At the r2SCAN level, Nb6GeSb (#200) shows a shortest Nb–Nb distance of 2.58 Å, a shortest Nb–Ge bond length of 2.91 Å and a shortest Nb–Sb bond length of 2.92 Å.